GdLiO2 (R-3m); r2SCAN meta-GGA; volume per atom: 16 Å3/atom
Rb2TeBr2Cl2I2 (C2/m), -4.5% uniaxial strain along [010]; r2SCAN meta-GGA; volume per atom: 37 Å3/atom